First-principles data

When hole carriers in β-BaHf(PO4)2 is calculated with r2SCAN + SOC (remark: The holes are so heavy that they may hop rather than move in bands, which the calculation assumes), the Seebeck coefficient S at T = 900 K and doping concentration 1e+18 cm⁻³ is 894 μV/K, the Seebeck coefficient S at T = 900 K and doping concentration 1e+19 cm⁻³ is 696 μV/K, the Seebeck coefficient S at T = 900 K and doping concentration 1e+20 cm⁻³ is 497 μV/K and the Seebeck coefficient S at T = 900 K and doping concentration 1e+21 cm⁻³ is 299 μV/K.